First-principles data

Crystal, Space group, Functional, Spectral extent of optical hyperbolicity [eV], Average interband contribution to Im(ε) in the 800–2500 nm range
MgSb3, "Cmcm, no. 63", r2SCAN+rVV10, 0.00, 29